Computed values

At the Meep, on r2SCAN+rVV10 with the gap of HSE06 level, SnCa2O4 (space group #55) shows a zone efficiency of a planar lens at 532 nm of 20.6 %.